DFT results

Q: What does r2SCAN+rVV10 give for Ag3Sn4Te8 (No. 12)?
A: The formation energy is -0.16 eV per atom.

Q: What does r2SCAN+U+rVV10 give for RbAgMnCl4 (No. 11)?
A: The average Rb Bader charge is 0.88 e, the average Ag Bader charge is 0.59 e, the average Mn Bader charge is 1.38 e and the average Cl Bader charge is -0.71 e.